formula & space group & theory & mean linear thermal expansion at 300 K in the full quasi-harmonic approximation by r2SCAN [10⁻⁶/K] & share of the positive part of the expansion at 300 K that modes with a negative Grüneisen parameter cancel, by r2SCAN [%] & product of Young's modulus and the square of r2SCAN's mean linear expansion at 300 K with dispersion forces [J/(m³ K²)] \\
\hline
hexagonal NaC6 (sodium carbide) & P6/mmm & r2SCAN+rVV10 & 23.9 & 1 & 81.5 \\